With HLE17, we obtain for wolframite InTaO4 (P2/c) (on the r2SCAN structure) a computed band gap of 3.9 eV. Calculations on monoclinic RbKZnSn (P2₁/m, monoclinic) with HSE06 yield a computed band gap of 0.7 eV. Calculations on tetragonal ordered PbSnSe₀.₅S₁.₅ (I4/mmm, tetragonal) with WC yield a computed band gap of 0.0 eV. Calculations on In4PAsSb2 (R3m) (at 2 GPa) with PBEsol yield a computed band gap of 0.0 eV. With r²SCAN, we obtain for GdTaRu2 (Fm-3m) a computed band gap of 0.0 eV. Calculations on MgBeSi2N4 (Pc) with an optimally tuned hybrid yield a computed band gap of 7.2 eV. With r²SCAN, we obtain for PdCoSi4 (R-3m) a computed band gap of 0.0 eV. With G0W0 with spin-orbit coupling, we obtain for SrZr(PO4)2 (P-1) a computed band gap of 7.5 eV. With PBE0@PBE, we obtain for anti-CdCl2-type cesium monoxide (ε_biax = -1.5% in the (0001) plane) a computed band gap of 3.0 eV. Experimentally, unstrained Cs2O (R-3m) has a band gap of 2.0 eV (approximate). With r²SCAN+U, we obtain for monoclinic Co₇PtAs₁₆O₄₈ (C2/m, monoclinic) a computed band gap of 0.6 eV. With PBEsol, we obtain for triclinic Sc₄AsTeSe₃ (P1, triclinic) (ordered Cm structure) a computed band gap of 0.0 eV. With HSE06, we obtain for Sr2Fe2As2N (C2/m) a computed band gap of 1.2 eV. With HSE06, we obtain for orthorhombic Sr₂ZnBi₂ (Cmc2₁, orthorhombic) a computed band gap of 0.4 eV. With HSE06, we obtain for cubic Fr₂RbInI₆ (Fm3̄m, cubic) a computed band gap of 2.4 eV. Calculations on monoclinic Na₂CdPt₂O₆ (C2/m, monoclinic) with HSE06 yield a computed band gap of 3.1 eV. With HSE06, we obtain for ilmenite-type sodium manganese trichloride a computed band gap of 5.2 eV. With HSE06, we obtain for trigonal Li₂CeP₂ (P3̄m1, trigonal) a computed band gap of 1.4 eV. With HSE06, we obtain for trigonal Mg₂Pd₃Sb (P3̄m1, trigonal) (ε_biax = -2.4% in the (0001) plane) a computed band gap of 0.0 eV. With GW (G0W0@r²SCAN), we obtain for rhombohedral Li₃Be₂(PO₄)F₄ (R3, rhombohedral) (start: r²SCAN) a computed band gap of 10.5 eV. With r²SCANh, we obtain for orthorhombic BiF₃ (bismuth(III) fluoride) (Cmcm, orthorhombic) a computed band gap of 6.2 eV. Calculations on tetragonal ThSiS (I4/mmm, tetragonal) with HSE06 yield a computed band gap of 0.0 eV. Calculations on orthorhombic Au₂GaPb₂ (Cmc2₁, orthorhombic) with HISS yield a computed band gap of 0.0 eV. With HSE06, we obtain for BaLa4Se6 (Cmcm) a computed band gap of 0.0 eV. With HSE06, we obtain for monoclinic AgNpO₄ (P2₁/c, monoclinic) a computed band gap of 2.0 eV.